## TlSe-type In0.5Ga0.5Te
r2SCAN+rVV10 results
cell volume: 477.0 Å³
number of atoms in the cell: 16